Simulation summary

At the HSE06 level, a (10-10) slab of Sn2AuCo3 (space group P-3m1) (14.9 Å thick layer) shows a magnetic moment of 0.8 μB per atom.